Computed values

- Ge22Nb78 glass: r2SCAN (remark: a learned potential made the glass) states at Fermi level 0.72 per eV per atom, bare Sommerfeld coefficient 2.0 ×10⁻⁴ k_B/K per atom
- Sr2InGaO5 in Cmc21: r2SCAN vibrational entropy (50 K) 13.5 J/(mol K), vibrational entropy (100 K) 53.1 J/(mol K), vibrational entropy (200 K) 136.8 J/(mol K), vibrational entropy (298 K) 204.3 J/(mol K), vibrational entropy (600 K) 344.7 J/(mol K), vibrational entropy (1000 K) 455.4 J/(mol K)
- mazorite (tribasic barium phosphate) (Ba3(PO4)2): r2SCAN vibrational entropy (50 K) 31 J/(mol K), vibrational entropy (100 K) 96 J/(mol K), vibrational entropy (200 K) 205 J/(mol K), vibrational entropy (298 K) 290 J/(mol K), vibrational entropy (600 K) 474 J/(mol K), vibrational entropy (1000 K) 628 J/(mol K); vs measured: standard entropy = 85.1 cal/(mol K)
- tetragonal Os2ThSi2 in I4/mmm: r2SCAN vibrational entropy (50 K) 16.5 J/(mol K), vibrational entropy (100 K) 51.5 J/(mol K), vibrational entropy (200 K) 109.5 J/(mol K), vibrational entropy (298 K) 151.5 J/(mol K), vibrational entropy (600 K) 233.0 J/(mol K), vibrational entropy (1000 K) 296.0 J/(mol K)
- RuWMoO8 in Cm, +0.75% biaxial strain in the (100) plane: PBEsol+DMFT electronic heat capacity coefficient γ 8.98 mJ/(mol K²)
- orthorhombic Mn4TiTaB2 in Amm2, [100] axis strained uniaxially by +2.4%: PBEsol+DMFT electronic heat capacity coefficient γ 34.504 mJ/(mol K²)
- tetragonal AlPd5I2 in I4/mmm: r²SCAN+rVV10 energy above hull 6 meV/atom, cohesive energy 4.04 eV/atom, states at Fermi level 0.33 per eV per atom, unenhanced Sommerfeld coefficient 6.16 mJ/(mol K²), density 8.33 g/cm³, formation energy with spin-orbit coupling -0.422 eV/atom; vs measured: density = 8.405 g/cm³ (single crystal, X-ray density, X-ray diffraction)
- rhombohedral TaS2 (tantalum disulphide) in R-3m: r²SCAN+rVV10 energy above hull 28 meV/atom, cohesive energy 6.01 eV/atom, states at Fermi level 0.46 per eV per atom, unenhanced Sommerfeld coefficient 3.27 mJ/(mol K²), density 6.83 g/cm³, formation energy with spin-orbit coupling -1.175 eV/atom; vs measured: TaS2 (1T, P-3m1): Sommerfeld coefficient = 2.7 mJ/(mol K²) (quenched with excess S; low-temperature points deviate upward, low-temperature heat capacity); TaS2 (phase not stated): cohesive energy = 5.87 eV per atom, density = 6.9 g/cm³, formation enthalpy = -84.6 kcal/mol (298 K)
- triple perovskite barium cobalt niobate (Ba3CoNb2O9): r²SCAN+U isochoric heat capacity (50 K) 60 J/(mol K), isochoric heat capacity (100 K) 152 J/(mol K), isochoric heat capacity (200 K) 258 J/(mol K), isochoric heat capacity (298 K) 306 J/(mol K), isochoric heat capacity (600 K) 354 J/(mol K), isochoric heat capacity (1000 K) 366 J/(mol K)
- hexagonal Ru3ThB2 in P6/mmm: r2SCAN energy above hull 18 meV/atom, cohesive energy 6.75 eV/atom, states at Fermi level 0.64 per eV per atom, unenhanced Sommerfeld coefficient 9.12 mJ/(mol K²), density 11.42 g/cm³, formation energy with spin-orbit coupling -0.551 eV/atom
- hexagonal NbBaAs2 in P63/mmc: PBEsol+DMFT electronic heat capacity coefficient γ 7.696 mJ/(mol K²)
- monoclinic ScVP2O8 in C2/m: r²SCAN+U isochoric heat capacity (50 K) 17 J/(mol K), isochoric heat capacity (100 K) 65 J/(mol K), isochoric heat capacity (200 K) 144 J/(mol K), isochoric heat capacity (298 K) 192 J/(mol K), isochoric heat capacity (600 K) 258 J/(mol K), isochoric heat capacity (1000 K) 282 J/(mol K)
- tetragonal PtRuY2 in P4/mmm: r2SCAN energy above hull 32 meV/atom, cohesive energy 5.87 eV/atom, states at Fermi level 0.35 per eV per atom, unenhanced Sommerfeld coefficient 3.32 mJ/(mol K²), density 9.71 g/cm³, formation energy with spin-orbit coupling -0.803 eV/atom
- tetragonal ordered W0.75Mo0.25 in P4/mmm: PET-OMAD-S (machine-learned potential) lowest optical phonon at the zone centre (negative if imaginary) 132.8 cm⁻¹, mean linear thermal expansion coefficient at 300 K 5.260 10⁻⁶/K, thermal expansion coefficient across the c axis at 300 K 5.159 10⁻⁶/K, thermal expansion coefficient along the c axis at 300 K 5.463 10⁻⁶/K, mean Grüneisen parameter at 300 K 1.800, heat capacity at constant pressure at 300 K 23.84 J/(mol K)
- cubic NiF2 (nickelous fluoride) in Pa-3: a learned potential, harmonic, at constant volume, without any electrons' part, on a structure that the potential relaxed and DFT didn't harmonic heat capacity at 298 K by a learned potential 61.8 J/(mol K); vs measured: NiF2 (P42/mnm): heat capacity = 15.31 cal/(mol K) (298 K)
- tetragonal ZnNiZrSi2 in I-4m2: PBEsol+DMFT electronic heat capacity coefficient γ 3.140 mJ/(mol K²)
- tetragonal PdPtCoV in I-4m2: PBEsol+DMFT electronic heat capacity coefficient γ 13.948 mJ/(mol K²)
- tetragonal IrRuO4 in I41md: PBEsol+DMFT electronic heat capacity coefficient γ 10.458 mJ/(mol K²)
- orthorhombic Al2Ru3Si in Cmmm, (100) biaxial strain, ε = +3%: PBEsol+DMFT electronic heat capacity coefficient γ 9.972 mJ/(mol K²)
- cubic GaMgYCa in F-43m: r2SCAN energy above hull 114 meV/atom, cohesive energy 3.01 eV/atom, states at Fermi level 0.40 per eV per atom, unenhanced Sommerfeld coefficient 3.80 mJ/(mol K²), density 3.64 g/cm³
- tetragonal SrCu2(BO3)2 (strontium copper borate) in I-42m: r2SCAN vibrational entropy (50 K) 20 J/(mol K), vibrational entropy (100 K) 64 J/(mol K), vibrational entropy (200 K) 146 J/(mol K), vibrational entropy (298 K) 212 J/(mol K), vibrational entropy (600 K) 360 J/(mol K), vibrational entropy (1000 K) 487 J/(mol K)
- Mo (molybdenum), [001] axis strained uniaxially by +1.5%: PBEsol+DMFT electronic heat capacity coefficient γ 1.543 mJ/(mol K²); vs measured: unstrained Mo (Im-3m): Sommerfeld coefficient = 1.83 mJ/(mol K²) (natural isotopic composition)
- orthorhombic Ru4MnNb3 in Pmmm: r2SCAN energy above hull 5 meV/atom, cohesive energy 6.27 eV/atom, states at Fermi level 0.47 per eV per atom, unenhanced Sommerfeld coefficient 8.80 mJ/(mol K²), density 9.98 g/cm³
- orthorhombic Cu3CoZr4 in Pmm2: r2SCAN energy above hull 35 meV/atom, cohesive energy 5.06 eV/atom, states at Fermi level 0.63 per eV per atom, unenhanced Sommerfeld coefficient 11.84 mJ/(mol K²), density 7.39 g/cm³
- Cu6Sn5 with Ni on 4 of 12 Cu sites and Al on 5 of 10 Sn sites: r2SCAN (remark: it fails the test of stability) volume change on forming from the elements -2.69 %, heat of formation -0.1923 eV/atom, energy above competing phases 0.1140 eV/atom
- trigonal AlBiSbO6 in P-31c: r2SCAN energy above hull 70 meV/atom, cohesive energy 4.69 eV/atom, states at Fermi level 0.24 per eV per atom, unenhanced Sommerfeld coefficient 5.04 mJ/(mol K²), density 7.04 g/cm³, formation energy with spin-orbit coupling -1.798 eV/atom
- monoclinic PtSiSb in P21/c: r2SCAN vibrational entropy (50 K) 8.1 J/(mol K), vibrational entropy (100 K) 29.1 J/(mol K), vibrational entropy (200 K) 65.7 J/(mol K), vibrational entropy (298 K) 91.8 J/(mol K), vibrational entropy (600 K) 141.6 J/(mol K), vibrational entropy (1000 K) 179.1 J/(mol K)
- Hf2Ru3Sb2 in R3m: r2SCAN isochoric heat capacity (50 K) 45.5 J/(mol K), isochoric heat capacity (100 K) 113.4 J/(mol K), isochoric heat capacity (200 K) 155.4 J/(mol K), isochoric heat capacity (298 K) 165.2 J/(mol K), isochoric heat capacity (600 K) 172.2 J/(mol K), isochoric heat capacity (1000 K) 173.6 J/(mol K)
- monoclinic Al2HF5 in C2: PET-OMAD-S (machine-learned potential) mean linear thermal expansion coefficient at 300 K 18.81 10⁻⁶/K, mean Grüneisen parameter at 300 K 0.681, heat capacity at constant pressure at 300 K 140.40 J/(mol K), entropy at 298.15 K 128.32 J/(mol K)
- cubic InRh2Mg in Fm-3m: PBEsol+DMFT electronic heat capacity coefficient γ 3.548 mJ/(mol K²)
- trigonal Ni25Ge9 in P-3: r2SCAN energy above hull 39 meV/atom, cohesive energy 4.66 eV/atom, states at Fermi level 0.63 per eV per atom, unenhanced Sommerfeld coefficient 50.3 mJ/(mol K²), density 9.14 g/cm³
- SrTi2O5 in Cmcm: r²SCAN, harmonic, at constant volume harmonic heat capacity at 298 K by r2SCAN 153.6 J/(mol K)